Within r2SCAN meta-GGA, Cd₃Pb₂STe₄ [R3m] is found to have a unit cell volume (hexagonal axes) of 1130 Å³ and a number of formula units Z of 3.

Within r2SCAN+rVV10, ClCrPo [Pmmn] is found to have a unit cell volume of 155.2 Å³ and a number of atoms in the cell of 6.

Within rev-vdW-DF2, rutile F₂Mn [P4₂/mnm] is found to have a unit cell volume of 79.02 Å³ and a number of atoms in the cell of 6.

Within r2SCAN meta-GGA, Cu₃In₄Ni₅ [P3m1] is found to have a unit cell volume of 166.9 Å³ and a number of atoms in the cell of 12.

Within PET-OMat-S (machine-learned potential), AsCu₆PS₈ [Pm] is found to have a unit cell volume of 288.3 Å³, a number of formula units Z of 1 and a volume per atom of 18.02 Å³.

FeTe₂ [Pnnm] was studied in LAK, where its unit cell volume (Z = 2) equals 166.7 Å³.

Within r2SCAN meta-GGA, B₃Y₇ [P6₃mc] is found to have a unit cell volume of 471.6 Å³, a number of atoms in the cell of 20 and a volume per atom of 23.58 Å³.

Within r2SCAN meta-GGA, YGaF6 [Fm-3m] is found to have a unit cell volume of 533.8 Å³ and a number of atoms in the cell of 32.

Within r2SCAN meta-GGA, half-Heusler AuLaPb is found to have a unit cell volume (12 atoms) of 350.0 Å³.

Cr₃O₈Os [C2/m] was studied in r2SCAN meta-GGA, where its unit cell volume (24 atoms) equals 238.3 Å³.

cotunnite-type O₂Zr was studied in DFT (PBEsol), where its unit cell volume (Z = 4) equals 119.3 Å³.

Within HSE06 hybrid DFT, Ni2Co4Al3 [P-3m1] is found to have a unit cell volume of 108.0 Å³ and a number of atoms in the cell of 9.

GaPt₅Y₂ [I4mm] was studied in r2SCAN meta-GGA, where its unit cell volume (Z = 2) equals 286.2 Å³.

NiPtSb₄ [P2/m] was studied in r2SCAN meta-GGA, where its unit cell volume (Z = 1) equals 135.2 Å³.

Within EAM (force field), Al₁₀CoMo [R-3] (remark: doubtful: it relaxed to a cell whose proportions differ from the given one's by over 8%) is found to have a unit cell volume (hexagonal axes) of 588.2 Å³, a number of atoms in the cell of 36 and a volume per atom of 16.34 Å³.

Within PET-MAD-S 1.6 (machine-learned potential), CoN₃Ra [C2/m] is found to have a unit cell volume (Z = 4) of 385.1 Å³ and a volume per atom of 19.26 Å³.

Within revPBE, Ge₄SiSn₃ [P-43m] is found to have a unit cell volume of 231.9 Å³, a number of formula units Z of 1 and a volume per atom of 28.98 Å³.

Within SOGGA, O₆PbSr₂Ti [C2/m] is found to have a unit cell volume of 262.5 Å³, a number of formula units Z of 2 and a volume per atom of 13.12 Å³.

Within PET-MAD-S 1.6 (machine-learned potential), AlSc₂Se [R3m] is found to have a unit cell volume (hexagonal axes, 12 atoms) of 258.0 Å³.

Sr2MgSn3 [Cm] was studied in vdW-DF3-opt1, where its unit cell volume (Z = 2) equals 352.0 Å³ and its volume per atom equals 29.34 Å³.

Within r2SCAN meta-GGA, As₄Ni₂Rh₂Zr₃ [Pm] is found to have a unit cell volume of 185.1 Å³ and a number of formula units Z of 1.

C-type Lu₂O₇Si₂ was studied in BLYP, where its unit cell volume equals 291.6 Å³, its number of atoms in the cell equals 22 and its volume per atom equals 13.25 Å³.

BrPPbSr [Pmm2] was studied in r2SCAN meta-GGA, where its unit cell volume (4 atoms) equals 167.7 Å³.

Ge₃Li₇Zn₅ [P3m1] was studied in r2SCAN meta-GGA, where its unit cell volume (15 atoms) equals 215.2 Å³.